Task: estimate the PBE result for YGa3 [Pm-3m].
Answer: conventional cell volume 78.86 Å³, number of formula units Z 1 and volume per atom 19.72 Å³

Task: estimate the LDA result for FeSb [P63/mmc] (remark: doubtful).
Answer: conventional cell volume (4 atoms) 65.13 Å³